1. pyrochlore Nd₂Zr₂O₇: revPBE volume of the unit cell (88 atoms) 1268 Å³
2. LaFeGe [P-62m, No. 189]: SevenNet-0 (machine-learned potential) cell volume V (Z = 3) 186.6 Å³
3. Fe₂PtNi₂ [I4mm, No. 107]: PET-OMat-S (machine-learned potential) volume of the unit cell 123.0 Å³, number of formula units Z 2, volume per atom 12.30 Å³
4. A15 Zr₃Au [Pm-3n, No. 223]: PET-OMat-S (machine-learned potential) unit-cell volume (8 atoms) 169.3 Å³
5. Zr8C3N2 [C2/m]: DFT (r2SCAN) unit cell volume (26 atoms) 407.2 Å³
6. Hf3Zr5O15 [P1]: DFT (r2SCAN) volume of the unit cell (Z = 2) 558.0 Å³, volume per atom 12.13 Å³
7. Co₈Al₁₂Ge₃Si [R-3m, No. 166]: DFT (r2SCAN) unit cell volume (hexagonal axes, 72 atoms) 926.6 Å³
8. Na₂MoO₂S₂ [C2/c, No. 15]: hybrid DFT (HSE06) unit cell volume (28 atoms) 609.1 Å³